First-principles data

Na3Cm2(BO3)3 [Amm2, no. 38] by r²SCAN => conventional cell volume (34 atoms) 401.9 Å³